Formula  Symmetry  Functional  Volume [Å3/atom]
La2RhPt3Al4  P-4m2  r²SCAN  19
HfZrMn₃Ge₄  Fmm2, no. 42  MACE-MPA-0 (machine-learned potential)  16
Cd₂ZnS₃  P3m1, no. 156  Stillinger-Weber (force field)  23
Fe₃Ni₈  C2/m, no. 12  r²SCAN  11